Within r2SCAN meta-GGA, Sr3Sc2O6 (#139) (-1.2% biaxial strain in the (001) plane) is found to have a strain energy per atom of 3.339 meV per atom and a half-trace of the in-plane stress tensor (compression negative) of -3.014 GPa. Within PET-OMAD-S (machine-learned potential), ordered Sn0.25Si0.75 (#63) (-2% biaxial strain in the (001) plane) is found to have a strain energy per atom of 7.574 meV per atom and a half-trace of the in-plane stress tensor (compression negative) of -2.629 GPa. Within r²SCAN+rVV10, lithium trisilicate (Li2Si3O7) (#57) (+1.6% uniaxial strain along [100]) is found to have a strain energy per atom of 0.831 meV per atom and a uniaxial stress (tension positive) of 1.425 GPa. Within DFT (PBEsol), LaYMo2N6 (#38) (-0.75% biaxial strain in the (010) plane) is found to have a strain energy per atom of 1.034 meV per atom and a half-trace of the in-plane stress tensor (compression negative) of -1.569 GPa. PbS2 (I4/mcm) (+2.4% uniaxial strain along [100]) was studied in r²SCAN+SOC, where its strain energy per atom equals 1.378 meV per atom and its uniaxial stress (tension positive) equals 0.782 GPa. Within r2SCAN meta-GGA, TeO3 (R-3c) (+1% uniaxial strain along [0001]) is found to have a strain energy per atom of 0.788 meV per atom and a uniaxial stress (tension positive) of 2.212 GPa. B19 MoPt (+1% uniaxial strain along [001], other dimensions held) was studied in PET-MAD-S 1.6 (machine-learned potential), where its strain energy per atom equals 2.121 meV per atom and its uniaxial stress (tension positive) equals 4.444 GPa. AgNCO (#63) (+1.6% biaxial strain in the (010) plane, other dimensions held) was studied in MACE-MPA-0+D3(BJ) (machine-learned potential), where its strain energy per atom equals 1.212 meV per atom and its half-trace of the in-plane stress tensor (compression negative) equals 0.743 GPa. Within r2SCAN meta-GGA, SiO2 (P6322) (-3% uniaxial strain along [1-100], other dimensions held) is found to have a strain energy per atom of 3.052 meV per atom and a uniaxial stress (tension positive) of -2.173 GPa. Ti3PtS8 (#166) (+1.5% biaxial strain in the (0001) plane) was studied in rev-vdW-DF2, where its strain energy per atom equals 3.107 meV per atom and its half-trace of the in-plane stress tensor (compression negative) equals 1.922 GPa. MgZn3S2Te2 (#5) (+0.8% uniaxial strain along [100]) was studied in PET-OMat-S (machine-learned potential), where its strain energy per atom equals 0.253 meV per atom and its uniaxial stress (tension positive) equals 0.400 GPa. Within HSE06 hybrid DFT, rock-salt tantalum carbide (+3% uniaxial strain along [111]) (remark: doubtful) is found to have a strain energy per atom of 15.51 meV per atom. Within PET-OMat-S (machine-learned potential), GeBi2Se4 (#166) (+1.6% biaxial strain in the (0001) plane) is found to have a strain energy per atom of 2.328 meV per atom and a half-trace of the in-plane stress tensor (compression negative) of 0.837 GPa. Within r2SCAN meta-GGA, TiAuGa (#216) (-1.2% biaxial strain in the (001) plane) is found to have a strain energy per atom of 2.455 meV per atom and a half-trace of the in-plane stress tensor (compression negative) of -1.676 GPa. Within r2SCAN meta-GGA, KClF6 (#148) (+0.75% uniaxial strain along [11-20]) is found to have a strain energy per atom of 0.071 meV per atom and a uniaxial stress (tension positive) of 0.212 GPa. ordered InTe0.5S0.5 (#31) (+2% uniaxial strain along [001], other dimensions held) was studied in DFT-LDA (remark: doubtful: it relaxed to a cell whose proportions differ from the given one's by over 8%), where its strain energy per atom equals 3.904 meV per atom and its uniaxial stress (tension positive) equals 2.243 GPa. Within SevenNet-l3i5 (machine-learned potential), Ti3Nb3Ge4 (#38) (+1% biaxial strain in the (001) plane) is found to have a strain energy per atom of 2.335 meV per atom and a half-trace of the in-plane stress tensor (compression negative) of 2.205 GPa. Within CHGNet 0.3.0 (machine-learned potential), NiAs-type aluminum arsenide (+1% biaxial strain in the (0001) plane) is found to have a strain energy per atom of 0.733 meV per atom and a half-trace of the in-plane stress tensor (compression negative) of 0.570 GPa. Ba4Ge3O10 (#139) (+1.5% uniaxial strain along [110]) was studied in rigid-ion Morse (force field), where its strain energy per atom equals 1.973 meV per atom and its uniaxial stress (tension positive) equals 3.158 GPa. Within HSE06 hybrid DFT, zircon-type scandium vanadate (#141) (+3% biaxial strain in the (110) plane, other dimensions held) (remark: doubtful: two programs disagree under PBEsol) is found to have a strain energy per atom of 22.29 meV per atom. SnGe (F-43m) (-1.5% biaxial strain in the (110) plane) was studied in GFN1-xTB (tight binding), where its strain energy per atom equals 3.304 meV per atom and its half-trace of the in-plane stress tensor (compression negative) equals -1.310 GPa. Within r2SCAN meta-GGA, B1 aluminum nitride (+1% biaxial strain in the (001) plane) is found to have a strain energy per atom of 2.436 meV per atom and a half-trace of the in-plane stress tensor (compression negative) of 4.882 GPa. Cd3ZnSe4 (Amm2) (+1.2% shear strain between [010] and [100]) was studied in Stillinger-Weber (force field), where its strain energy per atom equals 0.302 meV per atom and its shear stress τ equals 0.307 GPa. In4P2BiSb (#25) (-0.5% uniaxial strain along [100]) was studied in r2SCAN meta-GGA, where its strain energy per atom equals 0.177 meV per atom and its uniaxial stress (tension positive) equals -0.352 GPa. Na2Ba2UO2S4 (#2) (+3% biaxial strain in the (001) plane) was studied in DFT (PBEsol), where its strain energy per atom equals 8.200 meV per atom and its half-trace of the in-plane stress tensor (compression negative) equals 1.832 GPa.